Simulation summary

## Ru9Sb8Zn7 in Fm-3m
r2SCAN results
energy above the ground-state hull: 0.0 meV per atom
cohesive energy per atom: 3.86 eV per atom
D(E_F): 0.38 per eV per atom
unenhanced Sommerfeld coefficient γ: 21.1 mJ/(mol K²)
volumetric mass density: 9.22 g/cm^3
formation energy per atom including spin-orbit coupling: -0.220 eV per atom

## La2Am in R-3m
r2SCAN results
energy above the ground-state hull: 23 meV per atom
cohesive energy per atom: 3.41 eV per atom
D(E_F): 0.95 per eV per atom
unenhanced Sommerfeld coefficient γ: 6.75 mJ/(mol K²)
volumetric mass density: 7.80 g/cm^3
formation energy per atom including spin-orbit coupling: -0.026 eV per atom

## N4Pa3Se in P4/mmm
r2SCAN results
energy above the ground-state hull: 0.0 meV per atom
cohesive energy per atom: 7.12 eV per atom
D(E_F): 0.19 per eV per atom
unenhanced Sommerfeld coefficient γ: 3.60 mJ/(mol K²)
volumetric mass density: 10.51 g/cm^3
formation energy per atom including spin-orbit coupling: -2.038 eV per atom

## CaTi(BO3)2 in R-3
harmonic phonons in HSE06 (as a correction to r2SCAN's) results
vibrational entropy at 298 K (HSE06): 142 J/(mol K)
heat capacity at 298 K in the harmonic approximation (HSE06): 156 J/(mol K)
first phononic band gap edge ratio ω_top/ω_bottom from HSE06 (1 when there is no gap): 1.18
highest Γ-point phonon frequency without LO-TO splitting (HSE06): 1249 cm^-1
largest imaginary phonon frequency (HSE06, given as negative, 0 if none): 0 cm^-1
lowest HSE06 optical phonon frequency at Γ (negative if imaginary): 179 cm^-1

## Al2BiO6Sc in R3
PET-OMAD-S (machine-learned potential) results
coefficient of linear expansion at 300 K averaged over the three principal axes: 5.322 ppm/°C
Grüneisen parameter at 300 K: 0.873
isobaric heat capacity C_p at T = 300 K: 187.9 J/(mol K)
S at 298.15 K: 172.0 J/(mol K)

## Ag2PbRhCl8 in P-1
r2SCAN+rVV10 results
energy above the ground-state hull: 66 meV per atom
cohesive energy per atom: 3.03 eV per atom
D(E_F): 0.42 per eV per atom
unenhanced Sommerfeld coefficient γ: 11.9 mJ/(mol K²)
volumetric mass density: 4.66 g/cm^3
formation energy per atom including spin-orbit coupling: -0.855 eV per atom

## solid Pd2Al3
r2SCAN results
relative volume of formation: 2.44 %
heat of formation: -390.5 kJ/mol
energy with respect to the most stable combination of other phases: -20.5 kJ/mol

## NiPd2Y8 in C2/m
r2SCAN results
energy above the ground-state hull: 68 meV per atom
cohesive energy per atom: 4.52 eV per atom
D(E_F): 0.89 per eV per atom
unenhanced Sommerfeld coefficient γ: 23.1 mJ/(mol K²)
volumetric mass density: 5.68 g/cm^3

## CuGaSe3Zn in Cm
r2SCAN results
phonon entropy at 50 K: 29.4 J/(mol K)
phonon entropy at 100 K: 81.0 J/(mol K)
phonon entropy at 200 K: 163.2 J/(mol K)
phonon entropy at 298 K: 217.8 J/(mol K)
phonon entropy at 600 K: 319.8 J/(mol K)
phonon entropy at 1000 K: 395.4 J/(mol K)

## Sc5RhPt2 in Pbam
r2SCAN results
energy above the ground-state hull: 73 meV per atom
cohesive energy per atom: 5.60 eV per atom
D(E_F): 0.71 per eV per atom
unenhanced Sommerfeld coefficient γ: 13.44 mJ/(mol K²)
volumetric mass density: 7.67 g/cm^3
formation energy per atom including spin-orbit coupling: -0.976 eV per atom

## titanium-aluminum-tungsten-tantalum glass (39 at.% Ti, 30 at.% Al, 25 at.% W and 6 at.% Ta)
r2SCAN results
remark: a learned potential made the glass; some cells are partly ordered
total DOS at the Fermi level: 0.78 per eV per atom
bare band specific-heat coefficient γ_b: 2.2 ×10⁻⁴ k_B/K per atom

## La8Sb3Si3 in C2
r2SCAN+rVV10 results
energy above the ground-state hull: 7 meV per atom
cohesive energy per atom: 5.10 eV per atom
D(E_F): 0.99 per eV per atom
unenhanced Sommerfeld coefficient γ: 32.8 mJ/(mol K²)
volumetric mass density: 6.06 g/cm^3
formation energy per atom including spin-orbit coupling: -1.053 eV per atom